Calculations on substitutional Pt on the Ti site in cubic Cl6Cs2TiTl (Fm-3m, no. 225) (on 1 of 4 sublattice sites) with HSE (remark: doubtful: the cell's symmetry or starting geometry may have kept it from a lower structure) yield a net spin moment of the cell of 2 μB and a largest spin moment on one atom of 0.890 μB.
With BLYP, we obtain for substitutional P on the Se site in chalcopyrite AgAlSe2 (on 1 of 16 sublattice sites) a net spin moment of the cell of 0.998 μB and a largest spin moment on one atom of 0.209 μB.
Calculations on substitutional Mn on the Os site in monoclinic Cl6HOs (C2/m, no. 12) (on 1 of 4 sublattice sites) with r2SCAN+rVV10 yield a net spin moment of the cell of 0.979 μB and a largest spin moment on one atom of 2.788 μB.